{"formula": "La6Mg23Bi", "sg": "Fm-3m", "xc": "r²SCAN", "wavelength of the dip in R(λ) [nm]": 420, "dip reflectivity R_dip [%]": 55}
{"formula": "Ca4In2O", "sg": "I41/amd, no. 141", "xc": "r²SCAN", "wavelength of the dip in R(λ) [nm]": 480, "dip reflectivity R_dip [%]": 45}
{"formula": "Ba4CaAl5Sn", "sg": "P-6m2", "xc": "r²SCAN", "wavelength of the dip in R(λ) [nm]": 440, "dip reflectivity R_dip [%]": 49}
{"formula": "Zr3NiRh2Ga3", "sg": "P-62m, no. 189", "xc": "r²SCAN", "wavelength of the dip in R(λ) [nm]": 690, "dip reflectivity R_dip [%]": 53}
{"formula": "Ba2GaBi3", "sg": "Pmm2, no. 25", "xc": "r2SCAN+rVV10", "wavelength of the dip in R(λ) [nm]": 670, "dip reflectivity R_dip [%]": 39}
{"formula": "TiAuZnAl", "sg": "Pmmm, no. 47", "xc": "r²SCAN", "wavelength of the dip in R(λ) [nm]": 400, "dip reflectivity R_dip [%]": 39}
{"formula": "WMo2Te4S2", "sg": "P3m1, no. 156", "xc": "r2SCAN+rVV10", "wavelength of the dip in R(λ) [nm]": 530, "dip reflectivity R_dip [%]": 37}
{"formula": "ZrP2", "sg": "Pnma", "xc": "r²SCAN", "wavelength of the dip in R(λ) [nm]": 650, "dip reflectivity R_dip [%]": 46}
{"formula": "La2Co", "sg": "R-3m, no. 166", "xc": "r²SCAN", "wavelength of the dip in R(λ) [nm]": 700, "dip reflectivity R_dip [%]": 54}
{"formula": "SrCa2Al9", "sg": "R-3m, no. 166", "xc": "r²SCAN", "wavelength of the dip in R(λ) [nm]": 410, "dip reflectivity R_dip [%]": 64}
{"formula": "ScTe2", "sg": "Immm", "xc": "r2SCAN+rVV10", "wavelength of the dip in R(λ) [nm]": 610, "dip reflectivity R_dip [%]": 35}
{"formula": "Ba6SrMg5", "sg": "Immm, no. 71", "xc": "r²SCAN", "wavelength of the dip in R(λ) [nm]": 480, "dip reflectivity R_dip [%]": 44}
{"formula": "MgVRh2", "sg": "Fm-3m, no. 225", "xc": "r²SCAN", "wavelength of the dip in R(λ) [nm]": 520, "dip reflectivity R_dip [%]": 54}
{"formula": "Cu5AgAu2", "sg": "Pbam, no. 55", "xc": "r²SCAN", "wavelength of the dip in R(λ) [nm]": 400, "dip reflectivity R_dip [%]": 43}
{"formula": "PdSbAs2", "sg": "C2/m, no. 12", "xc": "r²SCAN", "wavelength of the dip in R(λ) [nm]": 600, "dip reflectivity R_dip [%]": 57}
{"formula": "LaRu2Sn2B", "sg": "P4/mmm, no. 123", "xc": "r²SCAN", "wavelength of the dip in R(λ) [nm]": 530, "dip reflectivity R_dip [%]": 39}
{"formula": "Y2Ru2Si2B", "sg": "C2/m", "xc": "r²SCAN", "wavelength of the dip in R(λ) [nm]": 660, "dip reflectivity R_dip [%]": 41}
{"formula": "Rh4Zn3Ge", "sg": "I4/mmm, no. 139", "xc": "r²SCAN", "wavelength of the dip in R(λ) [nm]": 620, "dip reflectivity R_dip [%]": 48}
{"formula": "Ca2MgIn6", "sg": "P-3m1, no. 164", "xc": "r²SCAN", "wavelength of the dip in R(λ) [nm]": 720, "dip reflectivity R_dip [%]": 66}
{"formula": "Ni3Zn4", "sg": "R-3m", "xc": "r²SCAN", "wavelength of the dip in R(λ) [nm]": 470, "dip reflectivity R_dip [%]": 42}
{"formula": "Ir2FeAl", "sg": "P4/mmm, no. 123", "xc": "r²SCAN", "wavelength of the dip in R(λ) [nm]": 720, "dip reflectivity R_dip [%]": 48}
{"formula": "Ti2Co4Ga3", "sg": "P-3m1, no. 164", "xc": "r²SCAN", "wavelength of the dip in R(λ) [nm]": 420, "dip reflectivity R_dip [%]": 52}
{"formula": "Y5GeAs4", "sg": "I4/m", "xc": "r²SCAN", "wavelength of the dip in R(λ) [nm]": 490, "dip reflectivity R_dip [%]": 30}
{"formula": "PtAlO2", "sg": "P63/mmc, no. 194", "xc": "r²SCAN", "wavelength of the dip in R(λ) [nm]": 560, "dip reflectivity R_dip [%]": 28}